Computed values

KPrS<sub>2</sub> (No. 166) by the free ion's multiplets -> effective paramagnetic moment μ<sub>eff</sub> of the isolated f-electron ion at 300 K 3.6 μ_B